Simulation summary

MS2 run on ScHfPt6 in R-3m finished: atomic volume = 15.6 Å³/atom
r2SCAN+rVV10 shifted to the HSE06 gap run on C17H23NO4 in P1 finished: index of refraction at 589 nm along a principal axis tilted 57° from a = 1.61, index of refraction at 25° to the b-axis for a wavelength of 589 nm = 1.72, index of refraction at 589 nm along a principal axis tilted 41° from a = 1.74
r2SCAN with spin–orbit coupling run on Mg3CdTe4 in P-4m2, holes finished: peak τ-scaled power factor σS²/τ at 300 K = 6.8 ×10¹⁰ W/(m K² s), peak τ-scaled power factor σS²/τ at 600 K = 16 ×10¹⁰ W/(m K² s), peak τ-scaled power factor σS²/τ at 900 K = 29 ×10¹⁰ W/(m K² s)
DFT-HSE06 run on TiNb3C2 in P3m1 finished: ΔEf = -0.68 eV per atom